According to DFT-r2SCAN, Sr2Ag3Ga4Al [P-4m2] (remark: metallic, and in good metals electrons carry most of the heat) has a B/G of 2.32, a longitudinal elastic wave velocity (vl) of 3.99 km s⁻¹, a transverse sound velocity of 2.09 km s⁻¹, an average sound speed v_avg of 2.34 km s⁻¹, a θD of 250 K and a minimum phonon thermal conductivity of 0.59 W m⁻¹ K⁻¹.

According to r²SCAN+U+rVV10, CsMo3I3Cl4 [P-31c] has a B/G of 2.06, a longitudinal elastic wave velocity (vl) of 2.16 km s⁻¹, a transverse sound velocity of 1.17 km s⁻¹, an average sound speed v_avg of 1.31 km s⁻¹, a θD of 121 K and a minimum phonon thermal conductivity of 0.24 W m⁻¹ K⁻¹.

At the DFT-r2SCAN level, Sc4Ga3 [R-3] (remark: metallic, and in good metals electrons carry most of the heat) shows a B/G of 1.98, a longitudinal elastic wave velocity (vl) of 5.30 km s⁻¹, a transverse sound velocity of 2.91 km s⁻¹, an average sound speed v_avg of 3.24 km s⁻¹, a θD of 359 K and a minimum phonon thermal conductivity of 0.85 W m⁻¹ K⁻¹.

At the DFT-r2SCAN level, Cr2Ir3Zn [P4/mmm] (remark: metallic, and in good metals electrons carry most of the heat) shows a B/G of 1.96, a longitudinal elastic wave velocity (vl) of 5.08 km s⁻¹, a transverse sound velocity of 2.80 km s⁻¹, an average sound speed v_avg of 3.12 km s⁻¹, a θD of 389 K and a minimum phonon thermal conductivity of 1.0 W m⁻¹ K⁻¹.